Q: What does r²SCAN give for monoclinic AcSnF7 (space group P2_1)?
A: The hole mass (along b) is 5.2 m_e.

Q: What does r²SCAN give for orthorhombic Cs2Al2Si3O10 (space group Fdd2)?
A: The static dielectric constant is 7.1.